When Pd4Te in P-421c is calculated with r2SCAN, the unit cell volume is 171.7 Å³ and the number of atoms in the cell is 10.
When MgZnZr₂O₆ in Cm, No. 8 is calculated with rigid-ion Morse (force field), the cell volume is 221.6 Å³ and the number of atoms in the cell is 20.
We ran r2SCAN+rVV10 on Rb4IrSbCl12 in P4/mmm and found that its unit cell volume is 484.9 Å³, its number of formula units Z is 1 and its volume per atom is 26.94 Å³.
We ran WC on LaInF6 in Fm-3m and found that its volume of the conventional unit cell is 678.0 Å³, its number of atoms in the cell is 32 and its volume per atom is 21.19 Å³.
When Co₂NiGe in P4/mmm, No. 123 is calculated with r2SCAN, the cell volume V (4 atoms) is 45.29 Å³.
We ran r2SCAN on YbAuIn in P-62m, No. 189 and found that its cell volume V is 207.1 Å³, its number of formula units Z is 3 and its volume per atom is 23.01 Å³.
We ran r2SCAN on BaSO₃ in P2₁/m, No. 11 and found that its unit cell volume is 163.0 Å³ and its number of atoms in the cell is 10.
When Ti2TaCo in Ama2 is calculated with PBEsol, the volume of the unit cell is 235.6 Å³ and the number of formula units Z is 4.
When CsPbSb in C2/m is calculated with r2SCAN+rVV10, the unit cell volume (12 atoms) is 498.4 Å³.
We ran BEEF-vdW on Hf₄GaSi in I422, No. 97 and found that its volume of the unit cell (12 atoms) is 231.2 Å³ and its volume per atom is 19.27 Å³.
We ran r2SCAN on A15 Cr₃Si and found that its cell volume is 89.46 Å³ and its number of atoms in the cell is 8.
We ran PET-OMat-S (machine-learned potential) on La₃NTeSe in P2₁/m, No. 11 and found that its conventional cell volume is 371.9 Å³ and its number of formula units Z is 2.
When VF2 in Pbca is calculated with r2SCAN, the unit cell volume is 277.2 Å³ and the number of atoms in the cell is 24.
We ran r2SCAN on Hf3W3In2 in P4/mmm and found that its volume of the unit cell is 156.6 Å³ and its number of formula units Z is 1.
When MnCrF₄ in Cmmm, No. 65 is calculated with PBEsol, the unit cell volume (Z = 2) is 150.0 Å³.
We ran PBE on GeSiC₂ in P3m1, No. 156 and found that its unit cell volume (8 atoms) is 90.64 Å³.
When In₂Ga₂P₃As in Cm, No. 8 is calculated with GFN1-xTB (tight binding), the unit cell volume is 390.8 Å³ and the number of formula units Z is 2.
When B82 Ni₂In is calculated with PET-OMAD-S (machine-learned potential), the volume of the unit cell is 80.77 Å³ and the number of formula units Z is 2.
We ran PBEsol on InGaAsSb in Pmm2 and found that its cell volume V (4 atoms) is 113.6 Å³ and its volume per atom is 28.39 Å³.
When RbBrF₆ in R-3m, No. 166 is calculated with r2SCAN, the unit cell volume (hexagonal axes, Z = 3) is 395.0 Å³.
When NbO in Pm-3m is calculated with r2SCAN, the conventional cell volume is 75.05 Å³, the number of atoms in the cell is 6 and the volume per atom is 12.51 Å³.
We ran MACE-MPA-0 (machine-learned potential) on GdIr₃Pt₂ in Cmmm, No. 65 and found that its unit cell volume (12 atoms) is 215.0 Å³.
We ran PBEsol on Al₆As₅N in P31m, No. 157 and found that its unit cell volume is 240.9 Å³ and its number of atoms in the cell is 12.
We ran r2SCAN on NaBi₃O₂(AsO₄)₂ in P1, No. 1 and found that its volume of the unit cell is 236.2 Å³, its number of atoms in the cell is 16 and its volume per atom is 14.76 Å³.